Crystal  Symmetry  System  Functional  Remark  Result  experiment
MgZr$_6$Sb$_2$  P-62m, #189  -  r²SCAN  -  plasma frequency ω$_p$ 2.51 eV; rms electron group velocity at E$_F$ 2.96 ×10⁵ m/s; bulk resistivity × electron mean free path 23.8 ×10⁻¹⁶ Ω m²; smallest principal plasma frequency 1.88 eV; plasma frequency along the direction where it is highest 3.44 eV; ρλ product along the best axis 13.1 ×10⁻¹⁶ Ω m²  -
TiTa2NbC4  Pmm2  -  GGA-PBEsol  -  density of states within about 0.2 eV of the Fermi energy 0.337 states/eV per atom; VRH shear modulus G 222.1 GPa; E$_{Hill}$ 540.7 GPa; ν$_{VRH}$ 0.217; aggregate compressional wave velocity V$_P$ 7.595 km s⁻¹; S-wave velocity of the polycrystalline material 4.565 km s⁻¹  -
ZrFeCoP2  I-4m2  -  r²SCAN  -  unscreened plasma energy of the conduction electrons 3.20 eV; lowest bulk plasmon energy 21.50 eV; total solar absorptance of an opaque surface 46 %; visible light transmittance of a 10 nm film 29 %; spectral width of the indefinite-permittivity range 0.00 eV; average interband dielectric loss factor ε″ over the 800–2500 nm band 38  -
Cs$_3$PtGa$_2$Sb$_3$  P-62m, #189  -  r²SCAN  -  Ga EFG V$_{zz}$ 10.14 10²¹ V/m²; field-gradient asymmetry (V$_{xx}$ − V$_{yy}$)/V$_{zz}$ at the Ga nucleus 0.00; ⁶⁹Ga nuclear quadrupole resonance frequency 20.97 MHz; C$_Q$(⁶⁹Ga) 41.94 MHz  -
YNbCo  P4/nmm, #129  compare: mixture  LDA against the same mixture relaxed again  -  LDA energy relative to the mixture of competing phases -2 meV per atom  -
Y$_3$ScSb$_2$  Immm, #71  -  r2SCAN+rVV10  -  bulk modulus 67 GPa  -
SrPdAuSi$_2$  I-4m2, #119  -  r²SCAN  -  real part of the dielectric function at 633 nm -4.3; ε″(633 nm) 11  -
InGaTe  -  (11-20) film, about 8 Å thick, with Sc for the outermost In  GGA-PBEsol  -  work function Φ 4.6 eV  -
LaCr2C2  I4/mmm  -  r²SCAN  -  lightness (L*) 75; a* value 5; b* 12; C* (CIELAB color) 13  -
ScMn$_6$Ge$_6$  P6/mmm, #191  one germanium and one manganese atom with their lattice sites swapped, charge: 0  r²SCAN  -  formation energy of a pair of neighbouring anti-site defects 2.48 eV  -
PuNi$_5$  P6/mmm, #191  -  r²SCAN  -  imaginary dielectric function ε$_2$ (interband only) at 0.5 eV 87; imaginary dielectric function ε$_2$ (interband only) at 0.75 eV 55; imaginary dielectric function ε$_2$ (interband only) at 1 eV 57; imaginary dielectric function ε$_2$ (interband only) at 1.25 eV 42; imaginary dielectric function ε$_2$ (interband only) at 1.5 eV 30; imaginary dielectric function ε$_2$ (interband only) at 2 eV 28  -
BaNb$_2$O$_6$  C2/m, #12  -2.4% uniaxial strain parallel to [001]  SevenNet-l3i5 (machine-learned potential)  without LO-TO splitting  highest phonon wavenumber at q = 0 (without LO–TO splitting) 826 cm^-1  -
BaSnV$_2$O$_8$  P-3, #147  -  r²SCAN  -  number of electrons in occupied 5p states per Ba atom 5.9; occupied Ba 5p band center relative to the valence band maximum -10.10 eV; number of electrons in occupied 5s states per Sn atom 0.5; occupied Sn 5s band center relative to the valence band maximum -6.32 eV; number of electrons in occupied 5p states per Sn atom 0.8; occupied Sn 5p band center relative to the valence band maximum -3.98 eV  -
Ga$_2$AlSb$_3$  I-4m2, #119  silicon replacing gallium, optimal growth conditions for forming the defect  r2SCAN+rVV10 with HSE06 band edges  -  defect formation energy ΔH$_D$,q (q = +1, E$_F$ = E$_V$) 0.28 eV; defect formation energy ΔH$_D$,q (q = 0, E$_F$ = E$_V$) 1.37 eV; defect formation energy ΔH$_D$,q (q = -1, E$_F$ = E$_V$) 2.58 eV; defect formation energy ΔH$_D$,q (q = -2, E$_F$ = E$_V$) 4.40 eV  -
Sc$_4$B$_4$CO  R3m, #160  -  GGA-PBEsol  -  V/N 11 Å3/atom  -
EuY$_3$  Imm2, #44  -  r²SCAN  -  mean Bader basin volume V$_{Bader}$ of Eu 29.5 Å3; mean Bader basin volume V$_{Bader}$ of Y 36.5 Å3  -
MnSnS$_3$  Pnma, #62  -  r2SCAN+rVV10  -  second-order elastic constant C$_{11}$ 42.8 GPa; second-order elastic constant C$_{12}$ 28.5 GPa; second-order elastic constant C$_{13}$ 23.5 GPa; second-order elastic constant C$_{22}$ 115 GPa; second-order elastic constant C$_{23}$ 22.7 GPa; second-order elastic constant C$_{33}$ 49.0 GPa  -
Al$_5$C$_3$N  P6$_3$mc, #186  mobile electrons  HSE06+SOC  -  thermoelectric power (TEP) at 600 K with doping of 1e+18 per cubic centimetre -574 μV/K; thermoelectric power (TEP) at 600 K with doping of 1e+19 per cubic centimetre -377 μV/K; thermoelectric power (TEP) at 600 K with doping of 1e+20 per cubic centimetre -191 μV/K; thermoelectric power (TEP) at 600 K with doping of 1e+21 per cubic centimetre -51 μV/K  -
Zr$_2$Rh$_5$AlB$_2$  P4/mbm, #127  -  r²SCAN  -  magnitude of the Al quadrupole coupling constant 2.94 MHz; highest zero-field quadrupole resonance frequency of the Al nuclei 0.882 MHz; zz component of the B electric-field-gradient tensor in its principal axis system -0.30 ×10²¹ V/m²; B quadrupolar asymmetry parameter η$_Q$ 0.27; magnitude of the B quadrupole coupling constant 0.296 MHz; highest zero-field quadrupole resonance frequency of the B nuclei 0.150 MHz  -
Sc$_4$SiSe$_3$  I4/mmm, #139  uniaxial [100] strain of +2%, laterally clamped  GGA-PBEsol  -  density of states within about 0.2 eV of the Fermi energy 0.418 states/eV per atom; elastic strain energy 4.970 meV per atom; uniaxial tensile stress (negative in compression) 3.833 GPa  -
ordered Mg$_{0.2}$Zn$_{0.8}$S  P3m1, #156  -  r²SCAN  -  powder d$_{eff}$ 3.74 pm/V; largest nonlinear optical coefficient d with fundamental and second harmonic polarised in the same direction 6.66 pm/V; Miller's rule coefficient Δ 0.057 pm/V  -
TiFeRuGe  F-43m, #216  -  r²SCAN  -  energy above hull (E$_{hull}$) 84 meV per atom; atomisation energy per atom 5.37 eV per atom; mass density 8.94 g cm⁻³  -
LiS$_2$  P2$_1$/c, #14  -  r²SCAN  -  V/N 19 Å3/atom  -
RbTaSiS$_5$  P-1, #2  -  r2SCAN+rVV10  -  bulk modulus 26 GPa  -
NaC$_2$O$_3$N$_2$H$_3$  P2$_1$/m, #11  -  r²SCAN  -  energy above hull (E$_{hull}$) 579 meV per atom; atomisation energy per atom 4.16 eV per atom; mass density 1.91 g cm⁻³  -
LaNi2In5  Immm  -  r²SCAN  -  magnitude of the Ni quadrupole coupling constant 2.17 MHz; highest zero-field quadrupole resonance frequency of the Ni nuclei 1.22 MHz  -
CoIr$_3$  Pm-3m, #221  -  r²SCAN  -  plasma frequency ω$_p$ 5.25 eV; rms electron group velocity at E$_F$ 3.96 ×10⁵ m/s; bulk resistivity × electron mean free path 7.67 ×10⁻¹⁶ Ω m²  -
Ge$_8$SiC$_7$  P3m1, #156  -  DFT-LDA  -  density of states within about 0.4 eV of the Fermi energy 0.235 states/eV per atom  -
huntite-type TbAl$_3$(BO$_3$)$_4$  -  -  r²SCAN  signs depend on the cell's orientation  ionic contribution to the Pockels coefficient r$_{11}$ -0.68 pm/V; ionic contribution to the Pockels coefficient r$_{41}$ -0.12 pm/V  -
TiNbO$_4$  P2$_1$/c, #14  -  r2SCAN+U  -  formation energy per atom -3.1 eV per atom  -
CdIn2S4  Fd-3m  -  r2SCAN+D3  -  electronic contribution to the dielectric constant 6.34  electronic permittivity = 6.5
HfTaCo2  Cmcm  -  r²SCAN  -  mean Bader basin volume V$_{Bader}$ of Hf 13.4 Å3; mean Bader basin volume V$_{Bader}$ of Ta 15.8 Å3; mean Bader basin volume V$_{Bader}$ of Co 15.7 Å3  -